First-principles data

compound, space group, method, result
rhombohedral Pu₂ThC₂, "R3̄m, no. 166", DFT (r2SCAN), main component Vzz of the EFG tensor at Th -29.9 ×10²¹ V/m²; Th quadrupolar asymmetry parameter ηQ 0.00; modulus of the thorium nuclear quadrupole coupling e²Qq/h 2247 MHz; frequency of the uppermost Th NQR line 674 MHz; main component Vzz of the EFG tensor at C 0.08 ×10²¹ V/m²; C quadrupolar asymmetry parameter ηQ 0.00
tetragonal PuK₂O₄, "I4/mmm, no. 139", hybrid DFT (HSE06), "theoretical smallest direct band-gap energy Eg,dir 2.77 eV"